With r2SCAN, we obtain for Ti3Fe2 in P4/mmm a magnetization M of 0.0 μ_B/atom. Calculations on LaNi3Au2 in P6/mmm with r2SCAN yield a magnetization M of 0.0 μ_B/atom. With r2SCAN, we obtain for Zr2B in R-3m a magnetization M of 0.0 μ_B/atom. Calculations on the (010) surface of CoCu4Al5 in C2/m (4.0 Å film) with r2SCAN yield a magnetization M of 0.1 μ_B/atom. Calculations on antiperovskite Co3InN with BEEF-vdW yield a magnetization M of 0.6 μ_B/atom. Calculations on Cr2Ni3Pt3 in Fmmm with rev-vdW-DF2 yield a magnetization M of 0.6 μ_B/atom. With r2SCAN, we obtain for SrCuC in P-3m1 a magnetization M of 0.0 μ_B/atom. With r2SCAN, we obtain for the (100) surface of β-RbCrCl3 in C2/m (18.0 Å film) (remark: not the ground state) a magnetization M of 0.8 μ_B/atom.